DFT results

crystal	space group	theory	result
D03 YMg3	-	PBEsol	magnetic moment 0.00 μB per formula unit
NiPtF6	R-3	optPBE-vdW	net magnetic moment per f.u. 2.0 μ_B